baddeleyite-type NbON | HSE06, on the structure from r2SCANh | electronic permittivity in HSE06 8.34
wurtzite ZnO | HSE06, on the structure from B3LYP | electronic permittivity in HSE06 3.77 [measured: electronic permittivity 3.7]